Within r²SCAN, NaKPH (space group No. 156) is found to have a unit cell volume (Z = 1) of 91.95 Å³ and a volume per atom of 22.99 Å³. Within HSE06, Hg₃Cs₂S₄ (space group No. 72) is found to have a cell volume V of 1093 Å³ and a number of atoms in the cell of 36. MoW₂O₉ (space group No. 123) was studied in PET-OMat-S (machine-learned potential), where its volume of the unit cell equals 170.5 Å³ and its number of formula units Z equals 1. MnP-type NiSi (space group No. 62) was studied in PET-OMAD-S (machine-learned potential), where its volume of the conventional unit cell equals 94.61 Å³, its number of formula units Z equals 4 and its volume per atom equals 11.83 Å³. Within PBEsol, GaCoMo (space group No. 216) is found to have a cell volume (12 atoms) of 171.7 Å³. YZnNiGe2 (space group F222) was studied in HSE06, where its unit cell volume equals 336.4 Å³ and its number of formula units Z equals 4. V2Fe3Pt3 (space group P4/mmm) was studied in r²SCAN, where its unit cell volume (Z = 1) equals 107.8 Å³ and its volume per atom equals 13.47 Å³. Pt₇Mn (space group No. 225) was studied in HSE06 (remark: not the ground state), where its unit cell volume equals 484.6 Å³ and its number of atoms in the cell equals 32. Ni₂CrSi₃ (space group No. 26) was studied in r²SCAN, where its conventional cell volume (12 atoms) equals 143.0 Å³. Within LDA, SnCuAg₂S₄ (space group No. 82) is found to have a unit-cell volume (Z = 2) of 332.4 Å³. ZnAu (space group No. 129) was studied in PET-MAD-S 1.6 (machine-learned potential), where its conventional cell volume (4 atoms) equals 65.36 Å³. Within PET-MAD-S 1.6 (machine-learned potential), TiHfGe₂O₈ (space group No. 82) is found to have a unit-cell volume of 237.4 Å³ and a number of formula units Z of 2. CrPt4CoP (space group P4/mmm) was studied in PET-OMat-S (machine-learned potential), where its unit cell volume (Z = 1) equals 102.6 Å³. ZnP (space group P-1) was studied in PBEsol, where its unit-cell volume (4 atoms) equals 70.55 Å³. Within r²SCAN, Sc₂C (space group No. 164) is found to have a unit cell volume (Z = 1) of 54.27 Å³. MgCs₂Cl₄ (space group No. 139) was studied in HSE06, where its cell volume equals 446.3 Å³, its number of formula units Z equals 2 and its volume per atom equals 31.88 Å³.